{"formula": "niobium tetrabromide", "sg": "C2/m, monoclinic", "case": "(001) facet, 2 Br termination above Br", "xc": "r²SCAN+rVV10", "computed gap at face [eV]": 1.05}
{"formula": "Ta3Se4", "sg": "P63/m, hexagonal", "xc": "r2SCAN", "formation energy [eV/atom]": -0.84}
{"formula": "Cs2GaTiI6", "sg": "Immm", "xc": "r²SCAN+U+rVV10 shifted to the HSE06 gap", "direct absorption at 589 nm [per μm]": 1.2, "efficiency of an ideal solar cell 0.5 μm thick by direct absorption [%]": 20.0}
{"formula": "BaAg2SnSe3S", "sg": "P1, triclinic", "xc": "r²SCAN + spin-orbit coupling", "remark": "The undoped crystal's own electrons and holes change the coefficient by 10 μV/K or more up to 10¹⁸ per cm³ at 600 K and up to 10¹⁹ at 900 K, and the second set's often at heavier doping and lower temperature too. Those values hang on the gap, and on giving electrons and holes the same relaxation time. r2SCAN usually makes a gap too narrow. HSE06 gives these bands a gap of 0.98 eV", "undoped Seebeck coefficient with scattering by density of states (300 K) [μV/K]": -368, "undoped Seebeck coefficient with scattering by density of states (600 K) [μV/K]": -187, "undoped Seebeck coefficient with scattering by density of states (900 K) [μV/K]": -82}
{"formula": "Ni3Mn2Nb(PO4)6", "sg": "P1, triclinic", "xc": "r²SCAN+U", "bulk modulus [GPa]": 108}
{"formula": "CoNi2Pd", "sg": "P4/mmm, tetragonal", "xc": "r2SCAN", "shear modulus [GPa]": 86.6, "Young's modulus [GPa]": 228, "Poisson ratio": 0.32, "density [g/cm³]": 9.98, "hydrostatic bulk modulus [GPa]": 209, "universal anisotropy index": 0.84}
{"formula": "Y2PdSi3", "sg": "P6/mmm, hexagonal", "xc": "r2SCAN", "mean interband ε2 from 800 to 2500 nm": 15}
{"formula": "CaRuO4", "sg": "I41/a, tetragonal", "xc": "HSE06", "lattice constant a [Å]": 5.205, "lattice constant c [Å]": 11.58, "density [g/cm³]": 4.344, "mean distance to the nearest neighbour [Å]": 1.876, "shortest distance from O to its first shell of neighbours [Å]": 1.760, "longest distance from O to its first shell of neighbours [Å]": 1.760}
{"formula": "LaSc7In8F48", "sg": "R-3, rhombohedral", "xc": "PBEsol", "density [g/cm³]": 3.57, "energy above competing phases [meV/atom]": 14}
{"formula": "magnesium metavanadate", "sg": "Amm2, orthorhombic", "xc": "r2SCAN", "lowest optical phonon at the zone centre (negative if imaginary) [cm⁻¹]": 61.28}
{"formula": "YZn2Ga2", "sg": "I4/mmm, tetragonal", "case": "under 3 GPa", "xc": "r2SCAN", "change in volume [%]": -3.214}
{"formula": "PtCuAu2", "sg": "P4/mmm, tetragonal", "xc": "r2SCAN", "field gradient Vzz (Cu) [×10²¹ V/m²]": 0.77, "field gradient's asymmetry (Cu)": 0.00, "quadrupole coupling size (Cu) [MHz]": 4.11, "highest NQR line (Cu) [MHz]": 2.05}